Computed values

- Pd3Pb2S2 (C222): DFT (r2SCAN) total spin moment 0.00 μB/formula unit
- CaGeN2 (P212121): r2SCANh total magnetic moment 0.00 μB per formula unit
- Y3CrGa3Ge2 (P-62m, hexagonal): DFT (r2SCAN) magnetic moment per formula unit 0.00 μB
- Lu3O4Br (P4/mmm, tetragonal): DFT (PBE) total spin moment 0.00 μB/formula unit
- NbGeSb (P4/nmm, tetragonal): DFT (r2SCAN) net magnetic moment 0.00 μB/formula unit
- Cs2LaPd5As2 (Cmcm): DFT (r2SCAN) magnetic moment per formula unit 0.00 μB
- Ga2PSe (P6_3mc, hexagonal): r2SCAN+rVV10 net moment 0.00 μB per formula unit
- PtVO4 (I4_1md, tetragonal): DFT (r2SCAN) net moment 0.00 μB per formula unit
- farringtonite Mg3(PO4)2: DFT (r2SCAN) net moment 0.00 μB/formula unit
- TaRuCoAl (F-43m): hybrid DFT (HSE06) (remark: other calculations of this phase find no net moment) magnetic moment per formula unit 1.0 μB
- Ni2ZnGaGe2 (R3m, rhombohedral): DFT (PBEsol) net magnetic moment 0.00 μB/formula unit
- orthorhombic YMnO3 (Pnma): r2SCAN+U+rVV10 net magnetic moment per formula unit 4.0 μB
- CdO (Fm-3m, cubic): DFT (r2SCAN) magnetic moment 0.00 μB/formula unit
- U5Mo (P6mm, hexagonal): r2SCAN+rVV10 (remark: the magnetic order is undecided) total spin moment per formula unit 0.37 μB
- Ca5La5Ge6 (Amm2, orthorhombic): DFT (r2SCAN) total magnetic moment per formula unit 1.02 μB
- Fe3Al (Fm-3m, cubic): DFT (r2SCAN) net moment 7.33 μB per formula unit